1. cubic Sr3LaFe4O12 [Im-3m]: r2SCAN+U Sr 4d partial density of states at the Fermi level per eV per Sr atom 0.001, La 5d partial density of states at the Fermi level per eV per La atom 0.002, La 4f partial density of states at the Fermi level per eV per La atom 0.002, Fe 3d partial density of states at the Fermi level per eV per Fe atom 0.13, O 2p partial density of states at the Fermi level per eV per O atom 0.14